Within r2SCAN, orthorhombic La5RhSn2 [Pbam] is found to have a magnetic moment per atom of 0.0 μB per atom.
monoclinic InAlSnO5 [Cc] was studied in r2SCAN+rVV10, where its magnetic moment per atom equals 0.0 μB per atom.
Within r2SCAN+rVV10, cubic NbV2 [Fd-3m] is found to have a maximum on-site magnetic moment of 0.03 Bohr magnetons and an abs((N_↑ − N_↓)/(N_↑ + N_↓)) at EF of 12 %.
B on Si's site next to Sc on Si's site in 4H-SiC [P63mc] was studied in HSE06, where its spin magnetic moment in the 0 charge state equals 0 Bohr magnetons, its spin magnetic moment in the -1 charge state equals 1 Bohr magnetons and its spin magnetic moment in the -2 charge state equals 0 Bohr magnetons.
Within r2SCAN+rVV10, glassy Ta-doped HfO2 (17 cation % Ta) (remark: a learned potential made the glass) is found to have a Cahill-Pohl minimum thermal conductivity at 300 K of 0.89 W/mK, a Cahill minimum lattice thermal conductivity κ_min at high temperature of 0.97 W/mK, a longitudinal elastic wave speed of 4.60 km s⁻¹ and a shear wave velocity of 2.40 km s⁻¹.
The 193Ir Mössbauer spectrum of orthorhombic CaIrZnSn [Cmc21] was studied in r2SCAN, where its chemical isomer shift of Ir relative to iridium metal equals 0.35 mm/s.
Within r2SCAN, hexagonal Sc3Al3C2O5 [P63/mmc] is found to have a Raman shift of the strongest line of 762 1/cm, a % of total integrated Raman intensity in the dominant peak of 58, an absolute Raman scattering efficiency of the strongest line of 1200 ×10⁻⁹ per cm per sr, a Raman efficiency (total) of 2100 ×10⁻⁹ per cm per sr and a Tr(ε∞)/3 of 6.19.
trigonal CaMn2As2 [P-3m1] was studied in r2SCAN, where its elastic stiffness constant C11 equals 113 GPa, its elastic stiffness constant C12 equals 38.3 GPa, its elastic stiffness constant C13 equals 29.1 GPa, its elastic stiffness constant C33 equals 108 GPa, its elastic stiffness constant C44 equals 41.9 GPa and its elastic stiffness constant C14 equals 6.5 GPa.
Within r2SCAN+rVV10 shifted to the HSE06 gap, Al2GeCl8 [C2/m] is found to have a refractive index n (λ → ∞) of 1.80, an ion-clamped dielectric constant of 3.22, a RI at 589 nm of 1.84, a birefringence Δn at long wavelengths of 0.085, a birefringence value (Δn) at λ = 589 nm of 0.093 and an Abbe value of 27.
Within r2SCAN, Ag3Au2Zn9 [C2/m] is found to have a mean Bader basin volume V_Bader of Ag of 18.0 Å^3, a mean Bader basin volume V_Bader of Au of 21.2 Å^3 and a mean Bader basin volume V_Bader of Zn of 13.9 Å^3.
Within r2SCAN+rVV10, orthorhombic Rb2Mg3SiAs4 [C222] is found to have a mean Bader charge on rubidium atoms of 0.79 e, a mean Bader charge on magnesium atoms of 1.59 e, a mean Bader charge on silicon atoms of 0.80 e and a mean Bader charge on arsenic atoms of -1.79 e.
Fm-3m Cu(111) on Pnma LaAsTe(101) was studied in r2SCAN+rVV10 with HSE06 band edges (remark: this method failed a lab check: a barrier's change between two metals on one substrate), where its electron injection barrier equals 0.130 eV.